{"compound": "Mn₂Co₂GeSi", "space_group": "P2₁/m, monoclinic", "method": "r²SCAN", "total moment μ_tot [μB per formula unit]": 7.99}
{"compound": "Ru₂Co₂Pt₃Ge₂Si₂", "space_group": "P3m1, trigonal", "method": "optB86b-vdW", "remark": "another spin order may be lower", "total spin moment [μB per formula unit]": 1.95}
{"compound": "MnSTe", "space_group": "P-6m2", "method": "HSE", "remark": "not the ground state", "net magnetic moment [μB/formula unit]": 3.01}
{"compound": "WIn₃Al₈Sb₁₂", "space_group": "P1, triclinic", "method": "r2SCAN+rVV10", "net moment [μB/formula unit]": 0.00}
{"compound": "HfVSe₃Te", "space_group": "Pm, monoclinic", "method": "HSE", "remark": "another spin order may be lower", "total magnetic moment per formula unit [μB]": 1.42}
{"compound": "MnAsO₄", "space_group": "Cmcm, orthorhombic", "method": "DFT-LDA", "remark": "other calculations of this phase find no net moment", "net magnetic moment per f.u. [μB]": 4.00}
{"compound": "NbTeI", "space_group": "R3m, rhombohedral", "method": "r2SCAN+rVV10", "net magnetic moment per f.u. [μB]": 0.00}
{"compound": "Mg₂MnWO₆", "space_group": "Pc, monoclinic", "method": "r2SCAN+U", "magnetic moment [μB/formula unit]": 0.00}
{"compound": "Cs₂Cu₂TiSe₄", "space_group": "P4₂/mcm, tetragonal", "method": "r2SCAN+rVV10", "net moment [μB/formula unit]": 0.00}
{"compound": "FePdNi₃", "space_group": "P1̄, triclinic", "method": "GGA-PBEsol", "net moment [μB/formula unit]": 4.98}
{"compound": "Sc₂TeSe", "space_group": "R3m, rhombohedral", "method": "r2SCAN+rVV10", "net moment [μB/formula unit]": 0.00}
{"compound": "Sc₄Te₅", "space_group": "I4/m, tetragonal", "method": "r²SCAN", "total spin moment per formula unit [μB]": 0.00}